Calculated properties

We ran r²SCAN on LaGeS3 [No. 14] (temp. 300 K) and found that its median free path (heat carriers) is 28 nm, its median speed (heat carriers) is 2.3 km/s and its median lifetime (heat carriers) is 10 ps.

We ran r²SCAN on Tl2PbCu(NO2)6 [Fmmm] and found that its formation energy is -0.44 eV per atom.

When the Sn(Ga)–Be(Ga) complex in cubic gallium(III) arsenide is calculated with r²SCAN, the binding energy (positive if they attract) (Be_Ga(-1) + Sn_Ga(+1) → Be_Ga–Sn_Ga(0)) is 0.30 eV.

When SrCaMg [No. 129] is calculated with r²SCAN, the quadrupole coupling size (Ca) is 0.062 MHz, the highest NQR line (Ca) is 0.013 MHz, the field gradient Vzz (Mg) is -0.23 ×10²¹ V/m², the field gradient's asymmetry (Mg) is 0.00, the quadrupole coupling size (Mg) is 1.09 MHz and the highest NQR line (Mg) is 0.327 MHz.

We ran r²SCAN+U on Cs2U2O5F2 [No. 12] and found that its field gradient Vzz (Cs) is 2.46 ×10²¹ V/m², its field gradient's asymmetry (Cs) is 0.32, its quadrupole coupling size (Cs) is 0.204 MHz, its highest NQR line (Cs) is 0.043 MHz, its field gradient Vzz (F) is 3.32 ×10²¹ V/m² and its field gradient's asymmetry (F) is 0.22.

When NaOsCl6 [No. 148] is calculated with r²SCAN+rVV10 shifted to the HSE06 gap, the refractive index at long wavelengths is 2.21, the electronic permittivity is 4.87, the refractive index at 589 nm is 2.69, the birefringence at long wavelengths is 0.023, the birefringence at 589 nm is 0.147 and the onset of direct absorption at 1 per μm is 2.17 eV.

We ran r²SCAN on Al2Cu2S2TeSe [Cm] (on the lattice of Sc2Cu2S2TeSe) and found that its lowest optical phonon at the zone centre (negative if imaginary) is -26.30 cm⁻¹.

We ran r²SCAN on Sr2SmSbO6 [No. 14] and found that its electron density of states mass is 0.54 m_e, its effective density of conduction states at 300 K is 9.8e+18 per cm³, its distance to the next conduction band is 0.01 eV, its hole mass is 6.8 m_e, its hole density of states mass is 11 m_e and its effective density of valence states at 300 K is 9.6e+20 per cm³.

When Al2SiSe [I-42d] (at 600 K) is calculated with r²SCAN, the median free path (heat carriers) is 51 nm, the median speed (heat carriers) is 2.9 km/s and the median lifetime (heat carriers) is 15 ps.

We ran r²SCAN on Ti3AlC4 [Pm-3m] (at 600 K) and found that its frequency below which heat is carried (50%) is 161 cm-1 and its frequency below which heat is carried (90%) is 415 cm-1.

We ran r²SCAN on SrAlVO5 [No. 15] and found that its hole mass (at 8° from a) is 11 m_e, its hole mass (at 8° from the normal to the ab plane) is 13 m_e and its hole mass (along b) is 20 m_e.

When electron carriers in tetragonal lanthanum orthovanadate [No. 141] is calculated with r²SCAN + spin-orbit coupling, the Seebeck coefficient at 300 K (doping 1e+18 per cm³) is -523 μV/K, the Seebeck coefficient at 300 K (doping 1e+19 per cm³) is -326 μV/K, the Seebeck coefficient at 300 K (doping 1e+20 per cm³) is -146 μV/K and the Seebeck coefficient at 300 K (doping 1e+21 per cm³) is -40 μV/K.